Simulation summary

At the HSE level, cubic pyrochlore Cd$_{2}$Re$_{2}$O$_{7}$ shows a total spin moment of 4.00 μB per formula unit. At the AM05 level, CuAu-I-type PtMn shows a total spin moment of 0.00 μB per formula unit. At the r²SCAN level, orthorhombic CuInZrS$_{3}$ (Pnma) shows a total spin moment of 0.00 μB per formula unit. At the HISS level, orthorhombic Ba$_{2}$LaRuS$_{3}$O$_{3}$ (Fmm2) (remark: another spin order may be lower) shows a total spin moment of 3.0 μB per formula unit.